HSEsol run on Co3Pt3Ni2 [Fmmm] finished: conventional cell volume (32 atoms) = 413.6 Å³
PET-OMAD-S (machine-learned potential) run on tetragonal F₄La₂Se₂Sr [I4/mmm, no. 139] finished: unit cell volume = 341.3 Å³, number of formula units Z = 2
PET-OMat-S (machine-learned potential) run on trigonal MgO₂Zn [P3m1, no. 156] finished: unit cell volume = 49.24 Å³, number of formula units Z = 1
PET-MAD-S 1.6 (machine-learned potential) run on trigonal GeSi₅Sn₂ [P3m1, no. 156] finished: unit cell volume = 188.7 Å³, number of atoms in the cell = 8